We ran DFT-r2SCAN on Li2CuO2 (lithium cuprate) in Immm (for T = 600 K) and found that its median free path (heat carriers) is 14 nm, its median speed (heat carriers) is 3.7 km/s and its median lifetime (heat carriers) is 3.4 ps.
When SrPO3F in P21/c (at 300 K) is calculated with DFT-r2SCAN, the median free path (heat carriers) is 11 nm, the median speed (heat carriers) is 2.4 km/s and the median lifetime (heat carriers) is 4.0 ps.